First-principles data

Within GGA-PBEsol, tetragonal CrNi4 (space group #87) is found to have a unit cell volume of 104.1 Å³ and a number of formula units Z of 2.
Within GGA-PBE, LiMnPO4 (space group R-3) (remark: not the ground state) is found to have a unit-cell volume (hexagonal axes) of 512.1 Å³ and a number of formula units Z of 6.
tetragonal NbPt4 (space group #87) was studied in GGA-PBEsol, where its unit cell volume equals 153.4 Å³, its number of atoms in the cell equals 10 and its volume per atom equals 15.34 Å³.
trigonal CsMnVF6 (space group #162) was studied in SevenNet-0 (machine-learned potential), where its unit cell volume (Z = 2) equals 366.2 Å³ and its volume per atom equals 20.35 Å³.
Within r²SCAN, SmYMn2AlGe2Si (space group Amm2) is found to have a unit cell volume of 307.7 Å³ and a number of atoms in the cell of 16.
Within PET-OMAD-S (machine-learned potential), monoclinic Sn2Ge3Si3 (space group #6) is found to have a unit cell volume of 195.0 Å³ and a number of formula units Z of 1.
trigonal Pb3Mg3Se5Te (space group #156) was studied in HSE, where its unit cell volume (12 atoms) equals 404.0 Å³.
orthorhombic Li2InGeO3N (space group #31) was studied in HSE, where its unit cell volume equals 185.3 Å³, its number of formula units Z equals 2 and its volume per atom equals 11.58 Å³.
monoclinic SnGeS4 (space group #10) was studied in PBE+D3(BJ), where its volume of the unit cell equals 125.5 Å³ and its number of formula units Z equals 1.
Within r²SCAN, MgPdPt (space group Pnma) is found to have a volume of the conventional unit cell (12 atoms) of 184.0 Å³.
Pd2CoAu (space group P4/mmm) was studied in HSE, where its cell volume V equals 60.09 Å³ and its number of atoms in the cell equals 4.
Within r²SCAN, rhombohedral V4C3H2 (space group #166) is found to have a cell volume (hexagonal axes) of 216.5 Å³ and a number of formula units Z of 3.
tetragonal Pt6AlPb (space group #139) was studied in r²SCAN, where its cell volume V (Z = 4) equals 563.2 Å³.
orthorhombic LiMn2Te3 (space group #44) was studied in r²SCAN, where its volume of the conventional unit cell (Z = 2) equals 372.2 Å³.
rhombohedral LuYO2F2 (space group #160) was studied in SevenNet-0 (machine-learned potential), where its volume of the conventional unit cell (hexagonal axes) equals 233.2 Å³ and its number of formula units Z equals 3.
Within r2SCAN+rVV10, tetragonal Zr3Te2 (space group #139) is found to have a conventional cell volume of 256.1 Å³ and a number of atoms in the cell of 10.
Within r2SCAN+rVV10, monoclinic Y3NiAg2 (space group #12) is found to have a cell volume V (12 atoms) of 263.6 Å³ and a volume per atom of 21.97 Å³.
monoclinic KO2 (space group #15) was studied in HSE06+D3, where its cell volume equals 209.9 Å³ and its number of atoms in the cell equals 12.
Within MACE-MPA-0 (machine-learned potential), Ti2NbIn (space group Cmmm) is found to have a unit cell volume of 147.9 Å³ and a number of formula units Z of 2.
Within r²SCAN, cubic Rb2SeCl6 (space group #225) is found to have a unit cell volume of 1024 Å³ and a number of atoms in the cell of 36.
In2S3 (space group Imm2) was studied in r²SCAN, where its volume of the unit cell (10 atoms) equals 267.7 Å³.
Within r2SCAN+rVV10, trigonal TlCaAsI6 (space group #149) is found to have a volume of the unit cell of 373.8 Å³ and a number of formula units Z of 1.
Within BEEF-vdW, cubic K2CaZnF6 (space group #225) is found to have a cell volume V of 652.5 Å³ and a number of formula units Z of 4.
tetragonal TlInTe2 (space group #140) was studied in BEEF-vdW, where its cell volume V (Z = 4) equals 576.3 Å³ and its volume per atom equals 36.02 Å³.
orthorhombic CsTbCdSe3 (space group #63) was studied in optB86b-vdW, where its volume of the conventional unit cell equals 745.0 Å³, its number of atoms in the cell equals 24 and its volume per atom equals 31.04 Å³.
monoclinic AuGaSiF6 (space group #3) was studied in r²SCAN, where its conventional cell volume equals 1163 Å³ and its number of formula units Z equals 8.
orthorhombic AlTiTaN4 (space group #74) was studied in r²SCAN, where its cell volume V equals 918.1 Å³, its number of formula units Z equals 12 and its volume per atom equals 10.93 Å³.
monoclinic Cd2SSe (space group #5) was studied in PET-OMAD-S (machine-learned potential), where its unit cell volume equals 844.1 Å³ and its number of formula units Z equals 8.
Pd2AgZn (space group P4/mmm) was studied in r²SCAN, where its conventional cell volume (4 atoms) equals 59.96 Å³.
Within r2SCAN+D4, rhombohedral Pt6SbAsTe2 (space group #160) is found to have a unit cell volume (hexagonal axes, Z = 3) of 604.5 Å³ and a volume per atom of 20.15 Å³.
orthorhombic Cd2HgZnSTe3 (space group #38) was studied in LDA, where its unit cell volume equals 473.3 Å³, its number of atoms in the cell equals 16 and its volume per atom equals 29.58 Å³.
MoNi2Ru (space group P4/mmm) was studied in BEEF-vdW, where its volume of the conventional unit cell (Z = 1) equals 51.83 Å³.